Ba2CuAu2 in C2/m | DFT-r2SCAN | permittivity at 633 nm (ε1) -5.2 | permittivity at 633 nm (ε2) 12
IrRhYb2O6 in C2/m, #12 | DFT-r2SCAN | electrons per atom (filled shells, Yb 5d) 1.1 | band centre from the Fermi level (filled shells, Yb 5d) -5.06 eV | electrons per atom (filled shells, Yb 4f) 13.3 | band centre from the Fermi level (filled shells, Yb 4f) -1.64 eV | electrons per atom (filled shells, Rh 4d) 7.3 | band centre from the Fermi level (filled shells, Rh 4d) -2.96 eV
Mg14YSb in Amm2, #38 | DFT-r2SCAN | states at the Fermi level 0.39 per eV per atom
Y2Ru3Ir in P63/mmc | DFT-r2SCAN | nearest neighbours (Ru–Ru) 2.54 Å | nearest neighbours (Ru–Ir) 2.73 Å | nearest neighbours (Y–Ru) 3.07 Å
Pt2Fe3 in I4/mmm, #139 | DFT-r2SCAN | energy of formation -0.26 eV/atom
SnZr3O8 in P-43m, #215, holes | r2SCAN + spin-orbit coupling | Seebeck coefficient at 900 K (doping 1e+18 per cm³) 905 μV/K | Seebeck coefficient at 900 K (doping 1e+19 per cm³) 706 μV/K | Seebeck coefficient at 900 K (doping 1e+20 per cm³) 508 μV/K | Seebeck coefficient at 900 K (doping 1e+21 per cm³) 308 μV/K
NpTl2I4Br2 in C2/m, #12 | r2SCAN+rVV10 shifted to the HSE06 gap | computed onset above band gap 0.17 eV | onset of direct absorption at 10 per μm 3.90 eV | direct absorption at 589 nm 0.00 per μm | efficiency of an ideal solar cell 0.5 μm thick by direct absorption 12.4 %
BiAgBaCl6 in P-31c, #163 | r2SCAN+rVV10 | energy above hull 90 meV/atom | cohesive energy 3.38 eV/atom | density 4.17 g/cm³ | formation energy with spin-orbit coupling -1.578 eV/atom
FeCaPN(100) surface in P4/nmm, #129, thickness t = 7.3 Å | DFT-HSE06 (remark: doubtful) | work function 3.07 eV
rhombohedral Al4C3 in R-3m | DFT-r2SCAN | specific heat at 300 K 0.808 J/(g K)
BiNaK2Br6 in P21/c, #14 | r2SCAN+rVV10 shifted to the HSE06 gap | refractive index at long wavelengths 1.93 | electronic permittivity 3.74 | refractive index at 589 nm 2.01 | birefringence at long wavelengths 0.010 | birefringence at 589 nm 0.010 | Abbe number 16
AlCo2Ge2 in P-3m1, #164, with the lattice vectors of Co2AlSi2 | rSCAN | computed band gap 0.00 eV
PbS (100) on CaCl2 (010) | r2SCAN+rVV10 | work of separation 0.349 J/m² | shortest distance across 2.81 Å | interface dipole -1.71 eV
Np3AgRb2O12 in R-3m, #166 | DFT-r2SCAN | electron density of states mass 19 m_e | effective density of conduction states at 300 K 2.1e+21 per cm³ | distance to the next conduction band 0.00 eV | hole mass 9.4 m_e | hole density of states mass 6.1 m_e | effective density of valence states at 300 K 3.7e+20 per cm³
B2NP in R3m, #160, +1.5% equibiaxial strain in (10-10) | DFT-r2SCAN (remark: without LO-TO splitting) | top optical phonon 952 cm-1
InHg2KSe4 in I222, #23, [100]–[010] shear strain: +4.5% | DFT-PBEsol | lowest optical phonon at the zone centre (negative if imaginary) 32.61 cm⁻¹ | mean electronic relative permittivity 7.027 | long-wavelength refractive index (mean over directions) 2.651
Cu2SiS2Te in Imm2, at 12 GPa | DFT-PBEsol | lowest optical phonon at the zone centre (negative if imaginary) 47.81 cm⁻¹
eta-carbide Ni6W6C | DFT-r2SCAN | permittivity at 633 nm (ε1) -5.2 | permittivity at 633 nm (ε2) 30
Fe4K2O7 in P-31m, #162, gap: HSE06, wavelength: 248, thickness: 500 | r2SCAN+U with independent particles and HSE06's gap, at long wavelengths | long-wave refractive index by independent particles 2.07 | long-wave birefringence by independent particles 0.048
SrO (100)/Bi2Se3O10 (100) stack | r2SCAN+rVV10 with HSE06 band edges | valence offset (film less substrate) 1.87 eV | conduction offset (film less substrate) 1.95 eV
Ba4SeS3 in Cmmm, #65, Pm_Ba center, 4g site at (0.24, 0, 0) | r2SCAN+rVV10 with HSE06 band edges (remark: further charges may be stable; 4f levels left out) | transition level above valence band (+1/0) 2.96 eV | transition level below conduction band (+1/0) 0.04 eV
MoNa6N4 in P63mc, #186 | DFT-r2SCAN | energy of formation -0.41 eV/atom
Al2BaO4 in P6322, #182, electrons | r2SCAN + spin-orbit coupling | highest power factor over relaxation time (300 K) 2.8 ×10¹⁰ W/(m K² s) | highest power factor over relaxation time (600 K) 8.1 ×10¹⁰ W/(m K² s) | highest power factor over relaxation time (900 K) 14 ×10¹⁰ W/(m K² s)
PdGe on Ge(110) | DFT-r2SCAN | interface energy 0.92 J/m²